| formula | space group | case | functional | remark | mobility of holes in the photodiode [cm²/(V s)] |
|---|---|---|---|---|---|
| alpha-boron oxide | P3_121 | wavelength: 248, thickness: 2000, diameter: 50, bias: 3, gap: HSE06, bands: semilocal, hole mobility: 0.31 | a device simulation on DFT inputs | with an input set by hand | 0.3 |